IrSi(101) on MgO(100) | r2SCAN+rVV10 (remark: this method failed a lab check: work of separation) | W<sub>sep</sub> 0.946 J/m^2
ThO<sub>2</sub>(110) on ZnSe(110) | r2SCAN+rVV10 | W<sub>sep</sub> 1.20 J/m^2 | smallest cross-interface atomic separation 1.97 Å | interface dipole -2.69 eV
Pm-3m RbGeI3(110) on P63/mmc WSe2(0001) | r2SCAN+rVV10 | W<sub>sep</sub> 0.158 J/m^2 | smallest cross-interface atomic separation 3.66 Å | interface dipole -0.0763 eV
Ni<sub>3</sub>Sn<sub>4</sub>(001) on In<sub>4</sub>Se<sub>3</sub>(010) | r2SCAN+rVV10 (remark: this method failed a lab check: work of separation) | W<sub>sep</sub> 0.62 J/m^2
CuAl<sub>2</sub>(211) on CoPt(001) | r2SCAN+rVV10 | W<sub>sep</sub> 4.13 J/m^2 | smallest cross-interface atomic separation 2.43 Å | Φ(film) − Φ(substrate) -0.97 eV
Ag(111)/Pd-ended PdCoO<sub>2</sub>(0001) (delafossite structure) interface | r2SCAN+rVV10 | W<sub>sep</sub> 3.26 J/m^2 | work of adhesion (limited to the metal's work of cohesion) 2.48 J/m^2 | Young contact angle θ<sub>Y</sub> 0 ° | vertical distance across the interface 2.37 Å
Al(100) on Hf<sub>2</sub>Si(001) | r2SCAN+rVV10 | W<sub>sep</sub> 3.72 J/m^2 | smallest cross-interface atomic separation 2.87 Å | Φ(film) − Φ(substrate) 0.184 eV
Cu<sub>15</sub>Si<sub>4</sub>(100) on HgPo(100) | r2SCAN+rVV10 | W<sub>sep</sub> 1.66 J/m^2 | smallest cross-interface atomic separation 2.65 Å | Φ(film) − Φ(substrate) -0.08 eV
Ir<sub>3</sub>Si(001) on Ta<sub>3</sub>I<sub>7</sub>(001) | r2SCAN+rVV10 (remark: this method failed a lab check: work of separation) | W<sub>sep</sub> 0.672 J/m^2
LaPt<sub>2</sub>(100) on CaZrO<sub>3</sub>(010), lattice match 2 | r2SCAN+rVV10 (remark: this method failed a lab check: work of separation) | W<sub>sep</sub> 2.33 J/m^2
Rh(111) on B<sub>4</sub>C(010) | r2SCAN+rVV10 (remark: this method failed a lab check: work of separation) | W<sub>sep</sub> 4.45 J/m^2
Ag(110) on AgAlSe<sub>2</sub>(101) | r2SCAN+rVV10 (remark: this method failed a lab check: work of separation) | W<sub>sep</sub> 1.24 J/m^2